Task: estimate the r²SCAN+U result for tetragonal Co1 Cr1 Mn1 O4 (space group P4<sub>1</sub>22).
Answer: vibrational entropy S<sub>vib</sub> at T = 50 K 3.5 J/(mol K), vibrational entropy S<sub>vib</sub> at T = 100 K 18.2 J/(mol K), vibrational entropy S<sub>vib</sub> at T = 200 K 61.6 J/(mol K), vibrational entropy S<sub>vib</sub> at T = 298 K 105.7 J/(mol K), vibrational entropy S<sub>vib</sub> at T = 600 K 207.9 J/(mol K) and vibrational entropy S<sub>vib</sub> at T = 1000 K 291.9 J/(mol K)

Task: estimate the r2SCAN result for cubic In2 Li1 Ru1 (space group Fm-3m).
Answer: vibrational entropy S<sub>vib</sub> at T = 50 K 16.8 J/(mol K), vibrational entropy S<sub>vib</sub> at T = 100 K 50.4 J/(mol K), vibrational entropy S<sub>vib</sub> at T = 200 K 102.8 J/(mol K), vibrational entropy S<sub>vib</sub> at T = 298 K 138.4 J/(mol K), vibrational entropy S<sub>vib</sub> at T = 600 K 205.2 J/(mol K) and vibrational entropy S<sub>vib</sub> at T = 1000 K 255.6 J/(mol K)

Task: estimate the r2SCAN result for LaAlIrO6 (space group P-31c).
Answer: vibrational entropy S<sub>vib</sub> at T = 50 K 14.4 J/(mol K), vibrational entropy S<sub>vib</sub> at T = 100 K 45.9 J/(mol K), vibrational entropy S<sub>vib</sub> at T = 200 K 111.6 J/(mol K), vibrational entropy S<sub>vib</sub> at T = 298 K 170.1 J/(mol K), vibrational entropy S<sub>vib</sub> at T = 600 K 302.4 J/(mol K) and vibrational entropy S<sub>vib</sub> at T = 1000 K 411.3 J/(mol K)

Task: estimate the r2SCAN result for hexagonal Ru3 W1 (space group P6<sub>3</sub>/mmc).
Answer: vibrational entropy S<sub>vib</sub> at T = 50 K 8.4 J/(mol K), vibrational entropy S<sub>vib</sub> at T = 100 K 37.6 J/(mol K), vibrational entropy S<sub>vib</sub> at T = 200 K 90.8 J/(mol K), vibrational entropy S<sub>vib</sub> at T = 298 K 127.2 J/(mol K), vibrational entropy S<sub>vib</sub> at T = 600 K 194.4 J/(mol K) and vibrational entropy S<sub>vib</sub> at T = 1000 K 245.2 J/(mol K)

Q: What does r2SCAN give for orthorhombic CaH<sub>4</sub>C<sub>4</sub>O<sub>6</sub> (space group C222<sub>1</sub>)?
A: The vibrational entropy S<sub>vib</sub> at T = 50 K is 12 J/(mol K), the vibrational entropy S<sub>vib</sub> at T = 100 K is 45 J/(mol K), the vibrational entropy S<sub>vib</sub> at T = 200 K is 114 J/(mol K), the vibrational entropy S<sub>vib</sub> at T = 298 K is 174 J/(mol K), the vibrational entropy S<sub>vib</sub> at T = 600 K is 326 J/(mol K) and the vibrational entropy S<sub>vib</sub> at T = 1000 K is 472 J/(mol K).

Task: estimate the r²SCAN+U result for rutile-type VF<sub>2</sub>.
Answer: vibrational entropy S<sub>vib</sub> at T = 50 K 3.6 J/(mol K), vibrational entropy S<sub>vib</sub> at T = 100 K 15.9 J/(mol K), vibrational entropy S<sub>vib</sub> at T = 200 K 43.5 J/(mol K), vibrational entropy S<sub>vib</sub> at T = 298 K 66.6 J/(mol K), vibrational entropy S<sub>vib</sub> at T = 600 K 114.0 J/(mol K) and vibrational entropy S<sub>vib</sub> at T = 1000 K 151.2 J/(mol K)

Task: estimate the r²SCAN+U result for monoclinic Cl4 Cr1 Na2 (space group P2<sub>1</sub>/c).
Answer: vibrational entropy S<sub>vib</sub> at T = 50 K 28.7 J/(mol K), vibrational entropy S<sub>vib</sub> at T = 100 K 89.6 J/(mol K), vibrational entropy S<sub>vib</sub> at T = 200 K 186.2 J/(mol K), vibrational entropy S<sub>vib</sub> at T = 298 K 249.9 J/(mol K), vibrational entropy S<sub>vib</sub> at T = 600 K 368.9 J/(mol K) and vibrational entropy S<sub>vib</sub> at T = 1000 K 457.1 J/(mol K)

Task: estimate the r2SCAN result for cubic Ag3 Cr1 F1 O4 (space group P-43m).
Answer: vibrational entropy S<sub>vib</sub> at T = 50 K 63.0 J/(mol K), vibrational entropy S<sub>vib</sub> at T = 100 K 134.1 J/(mol K), vibrational entropy S<sub>vib</sub> at T = 200 K 235.8 J/(mol K), vibrational entropy S<sub>vib</sub> at T = 298 K 306.0 J/(mol K), vibrational entropy S<sub>vib</sub> at T = 600 K 445.5 J/(mol K) and vibrational entropy S<sub>vib</sub> at T = 1000 K 556.2 J/(mol K)

Q: What does r²SCAN+U give for rhombohedral F6 Mg1 W1 (space group R-3)?
A: The vibrational entropy S<sub>vib</sub> at T = 50 K is 17.6 J/(mol K), the vibrational entropy S<sub>vib</sub> at T = 100 K is 58.4 J/(mol K), the vibrational entropy S<sub>vib</sub> at T = 200 K is 136.0 J/(mol K), the vibrational entropy S<sub>vib</sub> at T = 298 K is 197.6 J/(mol K), the vibrational entropy S<sub>vib</sub> at T = 600 K is 324.0 J/(mol K) and the vibrational entropy S<sub>vib</sub> at T = 1000 K is 422.4 J/(mol K).

Task: estimate the r2SCAN result for tetragonal Ge1 Mg1 P2 (space group P-4m2).
Answer: vibrational entropy S<sub>vib</sub> at T = 50 K 7.6 J/(mol K), vibrational entropy S<sub>vib</sub> at T = 100 K 27.2 J/(mol K), vibrational entropy S<sub>vib</sub> at T = 200 K 68.0 J/(mol K), vibrational entropy S<sub>vib</sub> at T = 298 K 100.4 J/(mol K), vibrational entropy S<sub>vib</sub> at T = 600 K 165.2 J/(mol K) and vibrational entropy S<sub>vib</sub> at T = 1000 K 214.8 J/(mol K)

Task: estimate the r2SCAN result for cubic ZrV<sub>2</sub>O<sub>7</sub> (space group Pa-3).
Answer: vibrational entropy S<sub>vib</sub> at T = 50 K 26 J/(mol K), vibrational entropy S<sub>vib</sub> at T = 100 K 68 J/(mol K), vibrational entropy S<sub>vib</sub> at T = 200 K 151 J/(mol K), vibrational entropy S<sub>vib</sub> at T = 298 K 218 J/(mol K), vibrational entropy S<sub>vib</sub> at T = 600 K 363 J/(mol K) and vibrational entropy S<sub>vib</sub> at T = 1000 K 483 J/(mol K)

Q: What does r2SCAN give for hexagonal In1 Mg1 Sm1 (space group P-62m)?
A: The vibrational entropy S<sub>vib</sub> at T = 50 K is 16.2 J/(mol K), the vibrational entropy S<sub>vib</sub> at T = 100 K is 46.2 J/(mol K), the vibrational entropy S<sub>vib</sub> at T = 200 K is 89.4 J/(mol K), the vibrational entropy S<sub>vib</sub> at T = 298 K is 117.6 J/(mol K), the vibrational entropy S<sub>vib</sub> at T = 600 K is 168.9 J/(mol K) and the vibrational entropy S<sub>vib</sub> at T = 1000 K is 206.7 J/(mol K).

Task: estimate the r²SCAN+rVV10 result for stannite Ag<sub>2</sub>CdSnS<sub>4</sub>.
Answer: vibrational entropy S<sub>vib</sub> at T = 50 K 68.0 J/(mol K), vibrational entropy S<sub>vib</sub> at T = 100 K 136.8 J/(mol K), vibrational entropy S<sub>vib</sub> at T = 200 K 239.2 J/(mol K), vibrational entropy S<sub>vib</sub> at T = 298 K 310.4 J/(mol K), vibrational entropy S<sub>vib</sub> at T = 600 K 444.8 J/(mol K) and vibrational entropy S<sub>vib</sub> at T = 1000 K 544.8 J/(mol K)
Experimentally, Ag2CdSnS4 (phase not stated) has a standard entropy of 294.4 J/(mol K) (298 K).

Task: estimate the r2SCAN result for monoclinic Ba1 F1 S1 (space group C2/m).
Answer: vibrational entropy S<sub>vib</sub> at T = 50 K 11.7 J/(mol K), vibrational entropy S<sub>vib</sub> at T = 100 K 36.0 J/(mol K), vibrational entropy S<sub>vib</sub> at T = 200 K 75.3 J/(mol K), vibrational entropy S<sub>vib</sub> at T = 298 K 102.3 J/(mol K), vibrational entropy S<sub>vib</sub> at T = 600 K 152.7 J/(mol K) and vibrational entropy S<sub>vib</sub> at T = 1000 K 190.2 J/(mol K)

Q: What does r2SCAN give for Y2As4O9 (space group P-1)?
A: The vibrational entropy S<sub>vib</sub> at T = 50 K is 32 J/(mol K), the vibrational entropy S<sub>vib</sub> at T = 100 K is 96 J/(mol K), the vibrational entropy S<sub>vib</sub> at T = 200 K is 226 J/(mol K), the vibrational entropy S<sub>vib</sub> at T = 298 K is 332 J/(mol K), the vibrational entropy S<sub>vib</sub> at T = 600 K is 556 J/(mol K) and the vibrational entropy S<sub>vib</sub> at T = 1000 K is 740 J/(mol K).

Task: estimate the r2SCAN result for cubic Al1 Li3 N2 (space group Ia-3).
Answer: vibrational entropy S<sub>vib</sub> at T = 50 K 0.6 J/(mol K), vibrational entropy S<sub>vib</sub> at T = 100 K 6.0 J/(mol K), vibrational entropy S<sub>vib</sub> at T = 200 K 32.4 J/(mol K), vibrational entropy S<sub>vib</sub> at T = 298 K 65.4 J/(mol K), vibrational entropy S<sub>vib</sub> at T = 600 K 147.6 J/(mol K) and vibrational entropy S<sub>vib</sub> at T = 1000 K 219.0 J/(mol K)